Calculated properties

Formula, Space group, Case, Theory, Seebeck coefficient without doping at 600 K [μV/K]
Li4Ti4Ni5Ge5, "I-4, #82", "temperature: 600, bands: hse06", "Boltzmann transport at a constant relaxation time (r²SCAN's bands fitted to HSE06's, with spin-orbit coupling)", 185